{"formula": "triclinic Ca2TiSnSi2O10", "sg": "P-1", "case": "T = 300 K", "xc": "r2SCAN meta-GGA", "frequency below which heat is carried in 100 nm grains (50%) [cm-1]": 114, "frequency below which heat is carried in 100 nm grains (90%) [cm-1]": 383}
{"formula": "CrO(PO4)", "sg": "P-1", "xc": "r2SCAN+U", "energy above hull [meV/atom]": 35, "density [g/cm³]": 3.27}
{"formula": "rhombohedral Tl2AgMoCl6", "sg": "R-3m", "xc": "r2SCAN+U+rVV10", "magnetic moment [μB per atom]": 0.00}
{"formula": "tetragonal Mg3FePd12", "sg": "P4/mmm", "xc": "r2SCAN meta-GGA", "magnetisation [T]": 0.24, "spin polarisation at Fermi level [%]": -28}